Computed values

DFT (LDA) gives Mg$_2$HgSTe$_2$ (Imm2) an atomic volume of 29.0 Å³ per atom.
DFT-HSE06 predicts that W$_3$SeS$_5$ (Cc) has a computed band gap of 1.54 eV.
DFT-r2SCAN predicts that TaMo3BeB3 (Amm2) has an electronic DOS at the Fermi energy of 0.41 per eV per atom.
DD-RSH-CAM gives a vacant O site ($\mathrm{Va_{O}}$) in double perovskite Ca$_2$MgWO$_6$ (Wyckoff position 4e at (0.26, 0.72, 0.45)) (remark: further charges may be stable) a (+2/+1) level relative to the valence band maximum of 4.68 eV, a (+2/+1) level's depth below the conduction band minimum of 1.47 eV and a (+1/0) level relative to the valence band maximum of 5.13 eV.
r²SCAN + SOC gives Sr3BiN (Pm-3m) (remark: The undoped crystal's own electrons and holes change the coefficient by 10 μV/K or more up to 10¹⁸ per cm³ at 600 K and up to 10¹⁹ at 900 K, and the second set's often at heavier doping and lower temperature too. Those values hang on the gap, and on giving electrons and holes the same relaxation time. r2SCAN usually makes a gap too narrow. HSE06 gives these bands a gap of 0.58 eV) a ratio of electrical conductivity to relaxation time at room temperature without doping of 0.0012 ×10¹⁸ per Ω m s, a ratio of electrical conductivity to relaxation time at 600 K without doping of 0.10 ×10¹⁸ per Ω m s and a ratio of electrical conductivity to relaxation time at 900 K without doping of 0.59 ×10¹⁸ per Ω m s.
HSE12 gives AgCuZnSiSe$_4$ (I$\bar{4}$) (-0.5% (100) biaxial strain) a lowest zone-centre optic mode frequency (negative when imaginary) of 52.10 cm-1.
PBE0 predicts that La2GaAlO6 (R-3) has a computed band gap of 6.64 eV.
DFT-r2SCAN gives EuGe2-type CaSi$_2$ a modulus of rigidity (G) of 39 GPa and an elastic modulus of 98 GPa.
DFT-r2SCAN predicts that Mn$_3$Si (Pmmn) has a nearest-neighbour bond length d(Mn–Si) of 2.53 angstrom and a closest Mn–Mn contact distance of 2.54 angstrom.
DFT-r2SCAN predicts that Ce2Ni3OsSi4 (P-4m2) has an Os 5d PDOS per atom integrated over occupied states of 7.2, a band center ε_5d − E$_F$ of occupied Os states of -2.92 eV, a Si 3p PDOS per atom integrated over occupied states of 2.8 and a band center ε_3p − E$_F$ of occupied Si states of -3.55 eV.
DFT-r2SCAN predicts that Ba4Bi3O10 (I4/mmm) has a free-carrier plasma energy without interband screening of 3.00 eV, a lowest unscreened intraband plasma energy over electric-field directions of 0.11 eV, a lowest plasmon energy of 1.67 eV, an onset of interband transitions of 2.76 eV, a width of the transparent window on the high-energy side of the plasmon of 1.09 eV and a solar absorptivity of the opaque material of 57 %.
DFT-r2SCAN predicts that TaW$_2$MoP$_4$ (Pmm2) has a unit-cell parameter a of 3.248 angstrom, a b of 6.443 angstrom, a c lattice constant of 5.641 angstrom, a D$_{calc}$ of 10.81 g/cc and a mean nearest-neighbor separation of 2.464 angstrom.
DFT-r2SCAN predicts that Sr$_2$PdPtSn$_4$ (Amm2) has a volume-normalized absorption cross section of a small nanosphere in water (400–700 nm) of 16 μm²/μm³ and a volume-normalized absorption cross section of a small nanosphere in water (700–1350 nm) of 8.9 μm²/μm³.
DFT-r2SCAN predicts that Eu$_2$Te$_4$O$_{11}$ (C2/c) has a modulus of rigidity (G) of 36 GPa and an elastic modulus of 87 GPa.
r²SCAN+rVV10 predicts that ordered Cs₀.₅Rb₀.₁₂₅K₀.₃₇₅Cl (R3̄m, rhombohedral) has a Cs 5p PDOS per atom integrated over occupied states of 6.0, a cesium 5p band centre (filled states only, valence band top at zero) of -5.90 eV, a Rb 4p PDOS per atom integrated over occupied states of 6.0, a rubidium 4p band centre (filled states only, valence band top at zero) of -8.07 eV, a K 3p PDOS per atom integrated over occupied states of 6.0 and a potassium 3p band centre (filled states only, valence band top at zero) of -10.90 eV.
AFQMC on cohesion (with the RPA's size correction) predicts that MgSc2O4 (Fd-3m) has an auxiliary-field QMC cohesive energy E$_{coh}$ of 6.542 eV atom⁻¹ and a correlation fraction of the cohesive energy (E$_{coh}$^corr/E$_{coh}$) of 30 %.